Calculated properties

crystal  space group  functional  remark  ratio of bulk modulus to shear modulus  vl [km/s]  transverse sound velocity [km/s]  average acoustic velocity [km/s]  Debye temperature TD [K]  κL,min [W/mK]
Ba2Ag3In5  P-4m2  r2SCAN meta-GGA  metallic, and in good metals electrons carry most of the heat  3.45  3.04  1.39  1.56  153  0.35